Simulation summary

| compound | symmetry | system | functional | remark | result | experiment |
|---|---|---|---|---|---|---|
| MnSn2TaO8 | Immm, orthorhombic | - | MACE-MPA-0 (machine-learned potential) | - | modulus of rigidity (Hill average) 79.14 GPa; VRH Young's modulus 205.7 GPa; maximum zone-centre vibrational frequency of the computational cell 755.4 1/cm; configurational energy (Cmmm ordering taken as zero) -3.504 meV atom⁻¹; Hill-averaged Poisson ratio 0.299; aggregate compressional wave velocity V_P 6.365 km/s | - |
| ordered Cs0.75Na0.25Si | Cmcm, orthorhombic | - | DFT-HSE06 | - | calculated E_g 1.84 eV | - |
| Al2Si2O5(OH)4 | P1 | - | r2SCAN+rVV10 | - | single-crystal elastic constant C11 183 GPa; single-crystal elastic constant C12 55.8 GPa; single-crystal elastic constant C13 20.4 GPa; single-crystal elastic constant C22 177 GPa; single-crystal elastic constant C23 20.3 GPa; single-crystal elastic constant C33 113 GPa | - |
| ordered PuIn0.5Ga0.5 | P4/mmm, tetragonal | - | DFT-r2SCAN | doubtful: it relaxed to a cell whose proportions differ from the given one's by over 8% | density of states N(E) averaged over approximately E_F ± 0.4 eV 1.559 states/eV per atom; maximum spin magnetic moment on a single atom 5.327 Bohr magnetons | - |
| HfGe2BiO8 | - | (100)-oriented film, thickness of about 10 Å, with substitution of the outermost O by Se | DFT-r2SCAN | - | E_vac − E_F 6.05 eV | - |
| Bi2SbTe4 | R-3m | (0001) surface | r2SCAN+rVV10 | - | surface energy per unit area 0.17 J/m2 | - |
| HfZr5Sn2Ge | Amm2, orthorhombic | - | SevenNet-0 (machine-learned potential) | - | enthalpy of formation -0.57 eV per atom | - |
| SbCl3 | P-31m | - | DFT-HSE06 | - | calculated minimum direct band gap 3.225 eV | - |
| MnRh | Pm-3m, cubic | - | DFT-r2SCAN | - | max. atomic-sphere spin moment m_s 3.89 Bohr magnetons | MnRh (tetragonal CuAu (L1_0) type, P4/mmm): ordered moment = 2.3 μB (for Mn, 77 K, neutron diffraction) |
| AgMgScF6 | P-31c | - | DFT-r2SCAN | - | frequency of the highest polar LO mode 582 1/cm | - |
| YHf2Co9 | R-3m, rhombohedral | - | DFT-r2SCAN | - | Drude plasma energy ħΩ_p 2.75 eV; Fermi-surface rms average of v_F 1.92 ×10⁵ m/s; ρ_0 × λ 16.8 ×10⁻¹⁶ Ω m²; lowest free-carrier plasma energy 2.70 eV; maximum plasma energy ħω_p 2.78 eV; resistivity–mean free path product along the best axis 16.5 ×10⁻¹⁶ Ω m² | - |
| alpha-MoO3 | Pnma, orthorhombic | - | r2SCAN+rVV10 | - | first-order pressure coefficient of the electronic gap -15.5 meV/GPa; calculated band gap volume deformation potential 0.64 eV; calculated direct-gap volume deformation potential a_V 1.39 eV; bulk modulus 41.4 GPa | - |
| SiN2 | Pa-3 | - | r2SCAN+D3(BJ) | without LO-TO splitting | highest optical phonon frequency at Γ 1029 1/cm | - |
| SnSe2 | Fd-3m | - | r2SCAN+rVV10 | - | shear modulus G 25.2 GPa; elastic modulus (E) 62.4 GPa; Poisson's ratio σ 0.24; density 5.77 g/cm³; bulk modulus 40.1 GPa; universal anisotropy index (5G_V/G_R + K_V/K_R − 6) 0.49 | SnSe2 (trigonal, P-3m1): density = 6.01 g/cm³ |
| Ta2AlC MAX phase | P63/mmc | at 300 K | DFT-r2SCAN | metallic, and in good metals electrons carry most of the heat; the lattice part leaves out scattering by electrons, so may be too high | electronic heat conductivity λ_e at 300 K by the Wiedemann–Franz–Lorenz law 55 W/(m K); phonon thermal conductivity 40 W/(m K); lattice thermal conductivity without isotope scattering 40 W/(m K); lattice thermal conductivity κ_L for 100 nm grains 19 W/(m K); thermal diffusivity due to phonons 17 mm²/s; C_V 2.36 MJ/(m³ K); heat-capacity-weighted phonon–phonon linewidth in per cent of frequency 0.44 | thermal conductivity = 28 W/(m K) (300 K) |
| sulvanite-type Cu3TaTe4 | - | - | r2SCAN+rVV10 and r2SCAN | - | Frohlich constant for electrons 0.113; electron polaron stabilization energy 2.0 meV; electron polaron effective mass 0.98 mₑ; hole Fröhlich coupling constant 0.076; polaron binding energy for holes 1.4 meV; polaronic hole mass 0.54 mₑ | - |